Simulation summary

With GGA-PBEsol, we obtain for Ga2GeTe (I-42d, tetragonal) a cell volume of 423.4 Å³ and a number of atoms in the cell of 16.
With PET-MAD-S 1.6 (machine-learned potential), we obtain for TlPbI3 (thallium lead iodide) (Cmcm, orthorhombic) a conventional cell volume (Z = 4) of 844.3 Å³.